DFT (PBEsol) gives dinickel silicide (Ni₂Si) (I4/mmm) a ρλ figure of merit for basal-plane transport of 12.71 10⁻¹⁶ Ω m² and a c-axis resistivity scaling figure of merit (ρ0λ) of 5.428 10⁻¹⁶ Ω m².